Crystal & Space group & Functional & Result \\
\hline
scandium niobium boride ScNb$_{2}$B$_{6}$ & P6/mmm & HSEsol & unit-cell volume (Z = 1) 82.01 Å³ \\
HgPbSb$_{2}$Te$_{5}$ & P3m1 & DFT (LDA) & unit-cell volume (Z = 1) 273.1 Å³ \\
Y$_{8}$CSe$_{3}$S$_{4}$ & R$\bar{3}$m & DFT-r2SCAN & unit-cell volume (hexagonal axes) 1044 Å³; number of formula units Z 3 \\
Sr2SnRuO6 & I4/m, tetragonal & SevenNet-0 (machine-learned potential) & unit-cell volume 265.5 Å³; number of formula units Z 2 \\
TlClO$_{4}$ & Pnma & DFT-r2SCAN & unit-cell volume (24 atoms) 400.3 Å³; volume per atom 16.68 Å³ \\
intermetallic DyPdAl & P$\bar{6}$2m & DFT-PBE & unit-cell volume (Z = 3) 180.4 Å³ \\
MgIn6HfO12 & C2 & MACE-MPA-0+D3(BJ) (machine-learned potential) & unit-cell volume (40 atoms) 604.1 Å³ \\
Ti2W2CN & Imm2 & r²SCAN+SOC & unit-cell volume 147.3 Å³; number of formula units Z 2 \\
intermetallic NbAl$_{5}$ & C2/m & DFT-r2SCAN & unit-cell volume (12 atoms) 193.8 Å³ \\
1T-VTe2 & P-3m1 & HSE06+D3(BJ) & unit-cell volume 71.69 Å³; number of formula units Z 1 \\
Ga$_{2}$BN$_{2}$Sb & Cm & PET-OMat-S (machine-learned potential) & unit-cell volume 191.1 Å³; number of atoms in the cell 12 \\
Pb$_{2}$HoSI$_{5}$ & P$\bar{3}$m1 & DFT-PBE & unit-cell volume (Z = 2) 790.6 Å³; volume per atom 43.92 Å³ \\
aluminum niobium oxide AlNbO$_{4}$ & Pbcn & MACE-MPA-0 (machine-learned potential) & unit-cell volume 251.1 Å³; number of formula units Z 4 \\
intermetallic NbRhIrZn & F$\bar{4}$3m & DFT-r2SCAN & unit-cell volume 237.8 Å³; number of atoms in the cell 16; volume per atom 14.86 Å³ \\
hafnium tantalum niobium carbide HfTa$_{2}$NbC$_{4}$ & Pmm2 & DFT-r2SCAN & unit-cell volume 91.55 Å³; number of atoms in the cell 8 \\
LaYAl2O6 & P-3m1 & SevenNet-0 (machine-learned potential) & unit-cell volume 129.2 Å³; number of atoms in the cell 10 \\
intermetallic IrNiCuAl & F$\bar{4}$3m & WC & unit-cell volume (16 atoms) 198.0 Å³ \\
Mo$_{4}$AuGeC$_{2}$ & P$\bar{6}$m2 & DFT-r2SCAN & unit-cell volume (Z = 1) 109.0 Å³; volume per atom 13.63 Å³ \\
BaSrNH & P3m1 & r²SCAN+rVV10 & unit-cell volume 83.68 Å³; number of atoms in the cell 4; volume per atom 20.92 Å³ \\
tungsten molybdenum carbide W$_{2}$Mo$_{3}$C$_{5}$ & P$\bar{6}$m2 & MACE-MPA-0 (machine-learned potential) & unit-cell volume 102.6 Å³; number of formula units Z 1 \\
lead hafnium titanium oxide Pb$_{2}$HfTiO$_{6}$ & R3m & SevenNet-0 (machine-learned potential) & unit-cell volume (hexagonal axes, 30 atoms) 409.9 Å³ \\
francium gold sulfide Fr$_{3}$AuS$_{2}$ & R$\bar{3}$c & r²SCAN+rVV10 & unit-cell volume (hexagonal axes) 1482 Å³; number of atoms in the cell 36 \\
potassium sodium gadolinium chloride K$_{2}$NaGdCl$_{6}$ & Fm$\bar{3}$m & r²SCAN+rVV10 & unit-cell volume (Z = 4) 1176 Å³ \\
Ti$_{5}$CN$_{4}$ & C2/m & DFT-PBEsol & unit-cell volume 188.4 Å³; number of atoms in the cell 20 \\